1. tetragonal PbTiO3 in P4mm, -1% biaxial strain in the (001) plane: LAK calculated smallest direct gap 3.446 eV